{"compound": "Hf11PdO24", "space_group": "P1, triclinic", "method": "r2SCAN", "unit cell volume [Å³]": 414.4, "number of formula units Z": 1}
{"compound": "AlBN2", "space_group": "P-4m2, tetragonal", "method": "LDA", "unit cell volume (4 atoms) [Å³]": 31.62}
{"compound": "Na2CdSbS4", "space_group": "P2", "method": "r2SCAN", "unit cell volume [Å³]": 376.8, "number of formula units Z": 2}
{"compound": "IrBe5", "space_group": "F-43m", "method": "r2SCAN", "unit cell volume (24 atoms) [Å³]": 208.8, "volume per atom [Å³]": 8.700}
{"compound": "CoDySi", "space_group": "Pnma, orthorhombic", "method": "r2SCAN", "unit cell volume (Z = 4) [Å³]": 198.0, "volume per atom [Å³]": 16.50}
{"compound": "Hf2TiNbN4", "space_group": "I-4m2", "method": "PET-MAD-S 1.6 (machine-learned potential)", "unit cell volume (Z = 2) [Å³]": 175.2}
{"compound": "CaMg2As2", "space_group": "P-3m1", "method": "LDA", "unit cell volume [Å³]": 112.3, "number of formula units Z": 1}
{"compound": "CoCd4", "space_group": "I4/m, tetragonal", "method": "HSEsol", "unit cell volume [Å³]": 179.6, "number of atoms in the cell": 10}
{"compound": "NiNb8", "space_group": "I4/mmm, tetragonal", "method": "MACE-MPA-0 (machine-learned potential)", "unit cell volume [Å³]": 312.4, "number of atoms in the cell": 18}
{"compound": "TeBrCl", "space_group": "P21/c, monoclinic", "method": "r²SCAN+rVV10", "unit cell volume (Z = 4) [Å³]": 364.7}
{"compound": "AuBr", "space_group": "Fm-3m, cubic", "method": "r²SCAN+D3(BJ)", "unit cell volume (Z = 4) [Å³]": 187.8, "volume per atom [Å³]": 23.47}
{"compound": "In2Ga2AlSb5", "space_group": "I-4m2", "method": "PET-OMat-S+D3(BJ) (machine-learned potential)", "unit cell volume [Å³]": 625.0, "number of formula units Z": 2}
{"compound": "MnNa2N2", "space_group": "P-3m1, trigonal", "method": "PBEsol", "unit cell volume (Z = 1) [Å³]": 66.92}
{"compound": "RhTa", "space_group": "P4/mmm, tetragonal", "method": "r2SCAN", "unit cell volume (Z = 1) [Å³]": 31.20, "volume per atom [Å³]": 15.60}
{"compound": "WSb", "space_group": "P63/mmc, hexagonal", "method": "MACE-MPA-0 (machine-learned potential)", "unit cell volume [Å³]": 86.13, "number of atoms in the cell": 4, "volume per atom [Å³]": 21.53}
{"compound": "MnPSe3", "space_group": "R-3, rhombohedral", "method": "vdW-DF2", "unit cell volume (hexagonal axes, Z = 6) [Å³]": 785.7}